DFT results

r²SCAN with HSE06's shift gives amorphous Zn58Ga32Si10 oxide (remark: a learned potential made the glass) a refractive index at 633 nm of 1.883.